DFT results

| Formula | Space group | System | Method | Result |
|---|---|---|---|---|
| V6RhPd | Pm-3 | - | GGA-PBEsol | min. optical phonon freq. at Γ (imag. as negative) 121.9 1/cm |
| Na$_{2}$MgHgF$_{6}$ | R3, No. 146 | uniaxial [1-100] strain of +0.5% | GGA-PBEsol | min. optical phonon freq. at Γ (imag. as negative) 103.1 1/cm; average electronic part of the relative permittivity 2.356; directionally averaged long-wavelength refractive index 1.535 |
| Ag$_{3}$Ga | Pm-3m, No. 221 | - | HSE12 | min. optical phonon freq. at Γ (imag. as negative) 87.65 1/cm |